Computed values

Y2AgPt5P2 (space group I4mm) | PET-MAD-S 1.6 (machine-learned potential) | volume of the conventional unit cell (20 atoms): 353.7 Å³
BCl (space group P4₂/nmc, #137) | r2SCAN+D3(BJ) | volume of the unit cell: 344.4 Å³ | number of formula units Z: 8
Ga4Br7 (space group R-3m) | PBEsol | conventional cell volume (hexagonal axes): 2004 Å³ | number of formula units Z: 6
AlB2N3 (space group Cmc21) | PBEsol | unit cell volume (Z = 4): 172.7 Å³
Ge₂ZrSnO₆ (space group R3m, #160) | revTPSS | cell volume V (hexagonal axes): 420.6 Å³ | number of atoms in the cell: 30 | volume per atom: 14.02 Å³
Ti₂Ta₂Mo (space group P1̄, #2) | optPBE-vdW | conventional cell volume: 86.36 Å³ | number of atoms in the cell: 5 | volume per atom: 17.27 Å³
B20 CrGe (space group P213) | PET-OMat-S (machine-learned potential) | cell volume (8 atoms): 111.9 Å³
Tl₂BaGeTe₄ (space group I4̄2m, #121) | r2SCAN | cell volume (Z = 2): 570.1 Å³ | volume per atom: 35.63 Å³
Pb2Mn7O9 (space group Imm2) | r2SCAN+U | conventional cell volume (36 atoms): 549.7 Å³ | volume per atom: 15.27 Å³
rock-salt LuBi (space group Fm-3m) | r2SCAN | unit cell volume: 238.6 Å³ | number of atoms in the cell: 8 | volume per atom: 29.82 Å³
Hf₂V₂WO₁₂ (space group Pbcn, #60) | r2SCAN | volume of the unit cell (Z = 4): 1186 Å³
LiMnPO4 (space group Pnma) | r2SCAN+U | cell volume: 301.3 Å³ | number of atoms in the cell: 28 | volume per atom: 10.76 Å³